First-principles data

AMSET without the carriers' screening of phonons (r2SCAN's bands fitted to HSE06's, with spin-orbit coupling) run on BaNiC2 (space group P41), temperature: 600, bands: hse06, carriers: holes, doping: 19 finished: μh (AMSET, 600 K) = 4 cm²/Vs, AMSET hole mobility along the second-best axis at 600 K = 3 cm²/Vs, relative contribution of polar optical phonons to hole scattering in the pure crystal at 600 K = 96 %, intrinsic hole–polar-phonon scattering rate at 600 K = 166.5 per ps, AMSET-calculated mobility at 600 K for a hole concentration of 10¹⁹ cm⁻³ = 4 cm²/Vs, p-type conductivity at p = 10¹⁹ cm⁻³ and 600 K (AMSET) = 6 S/cm
AMSET without the carriers' screening of phonons (r2SCAN's bands fitted to HSE06's, with spin-orbit coupling) run on Al2Au3CuGa2Te8 (space group P-4) finished: μh (AMSET, 600 K) = 54 cm²/Vs, maximum p-type power factor at 600 K from AMSET = 16.7 μW/(cm K²), Seebeck coefficient calculated with AMSET at 600 K and a hole concentration of 10¹⁹ cm⁻³ = 336 μV K⁻¹, peak p-type ZT at 600 K with an assumed lattice thermal conductivity = 0.63, AMSET hole mobility along the second-best axis at 600 K = 50 cm²/Vs, intrinsic hole–polar-phonon scattering rate at 600 K = 64.5 per ps
AMSET without the carriers' screening of phonons (r2SCAN's bands fitted to HSE06's, with spin-orbit coupling) run on IrSbTe (space group P213), temperature: 600, bands: hse06, carriers: holes, doping: 19 finished: μh (AMSET, 600 K) = 99 cm²/Vs, AMSET hole mobility along the second-best axis at 600 K = 99 cm²/Vs, relative contribution of polar optical phonons to hole scattering in the pure crystal at 600 K = 89 %, intrinsic hole–polar-phonon scattering rate at 600 K = 38.4 per ps, AMSET-calculated mobility at 600 K for a hole concentration of 10¹⁹ cm⁻³ = 82 cm²/Vs, p-type conductivity at p = 10¹⁹ cm⁻³ and 600 K (AMSET) = 132 S/cm